DFT results

When Ni5Al4Ge (R-3m) is calculated with r2SCAN, the volume of the conventional unit cell (hexagonal axes) is 353.7 Å³, the number of formula units Z is 3 and the volume per atom is 11.79 Å³. When InAlSb2 (P-4m2) is calculated with PBEsol, the volume of the conventional unit cell is 127.3 Å³ and the number of formula units Z is 1. When BaAgGa3 (I4mm) is calculated with OFR2, the volume of the conventional unit cell (Z = 2) is 223.3 Å³. When Cs3GeO2F3 (I4cm) is calculated with HSE06, the volume of the conventional unit cell (36 atoms) is 841.0 Å³. We ran PET-MAD-S 1.6+D3(BJ) (machine-learned potential) on BaSrS2O8 (R-3) and found that its volume of the conventional unit cell (hexagonal axes) is 515.6 Å³ and its number of formula units Z is 3. We ran PBE+D3(BJ) on BeSbSe3 (R-3) and found that its volume of the conventional unit cell (hexagonal axes) is 663.6 Å³ and its number of formula units Z is 6. When NiPt (Pm-3m) is calculated with LDA, the volume of the conventional unit cell (Z = 1) is 24.99 Å³. We ran r2SCANh on PbZn11Mo12O48 (C2) and found that its volume of the conventional unit cell is 1604 Å³ and its number of atoms in the cell is 144. When CaMg (Pm-3m) is calculated with PET-OMat-S (machine-learned potential), the volume of the conventional unit cell is 62.45 Å³ and the number of atoms in the cell is 2. When CdSbS2Cl (Pnma) is calculated with HSE06+D3, the volume of the conventional unit cell (Z = 4) is 448.4 Å³. We ran r2SCAN+D3(BJ) on MgAl2F8 (C2/m) (remark: doubtful) and found that its volume of the conventional unit cell (Z = 2) is 309.6 Å³. When monoclinic hafnium oxide is calculated with PET-OMat (a learned potential that was trained on PBE), at its own relaxed structure and not DFT's, the volume of the conventional unit cell is 140.0 Å³ and the number of atoms in the cell is 12.